DFT results

We ran r²SCAN+rVV10 on triclinic C14H18ClNO3 (space group P-1) and found that its energy above hull (E_hull) is 195 meV atom⁻¹, its crystal binding energy relative to isolated atoms is 4.70 eV per atom and its ρ is 1.37 g/cc.